DFT results

According to HSE, the iridium 4f7/2 core state in IrIn3 (Pnma) has a binding energy with respect to E_F of 59.24 eV. According to r²SCAN, the iron 2p core state in L12 Fe3Ga (reference: LaFePO, in space group 129) has a binding energy with respect to E_F of 707.27 eV, a core-level shift of 0.47 eV, an initial-state contribution to the core-level shift of 0.28 eV and a final-state contribution to the core-level shift of 0.19 eV. At the r²SCAN level, the gallium 2p core state in Y5Co5Ga (Cmcm) (reference: gallium, in space group 64) shows a binding energy with respect to E_F of 1115.67 eV, a core-level shift of -0.73 eV, an initial-state contribution to the core-level shift of -0.63 eV and a final-state contribution to the core-level shift of -0.10 eV. According to HSE, the aluminum 2p3/2 core state in L12 titanium trialuminide (Pm-3m) has a binding energy with respect to E_F of 72.86 eV.